DFT results

When Si on Al's site in Al4SiC4 [P63mc] (site 2a at 0 0 0, in the growth that favours it most) is calculated with r²SCAN with HSE06 band edges (remark: further charges may be stable), the E_form (E_F at midgap) is -0.36 eV.

When the (11-20) facet of Zn2AgBa [R3m] (9.0 Å slab) is calculated with r²SCAN+SOC, the calculated E_g is 0.00 eV.

We ran r²SCAN+SOC on NbCo4Zn [F-43m] and found that its m_orb(Nb) for M ∥ a is -0.015 μ_B and its m_orb(Co) for M ∥ a is 0.071 μ_B.

We ran r²SCAN on Co3MnTi4 [P4/mmm] and found that its bulk modulus B is 168 GPa.

When TiTl2CsBr6 [C2/m] is calculated with HSE, the calculated E_g is 2.64 eV.

When FeSc2Mg [P4/mmm] (under biaxial strain of +2% in the (001) plane) is calculated with HSE (remark: doubtful), the E_strain is 7.179 meV per atom.

We ran r²SCAN on ZnPd2Mo [P4/mmm] and found that its net spin moment is 0.00 μ_B/atom.

We ran HISS on WTaSSe3 [P-3m1] (at 8 GPa) and found that its near-Fermi-level density of states (DOS, window half-width ≈ 0.4 eV) is 0.266 states/eV per atom.

We ran HSE on a neutral Cu vacancy in AuAgCu2 [Pmmm] (32-atom cell) and found that its near-Fermi-level density of states (DOS, window half-width ≈ 0.4 eV) is 0.214 states/eV per atom.

When Pt2Nb [Cmcm] is calculated with GGA-PBEsol (remark: doubtful: this method may have relaxed the cell to another structure than the given one), the lowest zone-centre optic mode frequency (negative when imaginary) is 81.83 1/cm, the electron-phonon coupling parameter is 0.396 and the electron MFP at 300 K is 4.925 nm.

We ran r²SCAN+rVV10 on Sn2S3 [C2/m] and found that its near-Fermi-level density of states (DOS, window half-width ≈ 0.4 eV) is 0.311 states/eV per atom and its max. Γ phonon freq. (computed cell) is 297.1 1/cm.

We ran HSE on ZnLaPO [R-3m] (remark: without LO-TO splitting) and found that its ω_max(Γ) is 428 1/cm.

When IrAsO4 [I41md] is calculated with rMS-RPBEl, the V/N is 10.7 Å³ per atom.

We ran r²SCAN on Sn5Cu6Y3 [Immm] and found that its shear modulus μ is 52.4 GPa, its modulus of elasticity is 133 GPa, its ν is 0.26, its D_calc is 7.64 g/cm^3, its bulk modulus (K) is 93.5 GPa and its universal elastic anisotropy index is 0.17.

We ran r²SCAN on CuZnO5As [Pnnm] and found that its V_zz at the Cu nucleus is -20.7 ×10²¹ V/m², its asymmetry parameter η of the Cu EFG tensor is 0.25, its magnitude of e²qQ/h at the Cu site is 110 MHz, its max. NQR freq. (Cu) is 55.7 MHz, its V_zz at the Zn nucleus is 4.14 ×10²¹ V/m² and its asymmetry parameter η of the Zn EFG tensor is 0.63.

When Mn3Ir4Ga [Pmmm] is calculated with r²SCAN, the ρλ along the worst axis is 772 ×10⁻¹⁶ Ω m².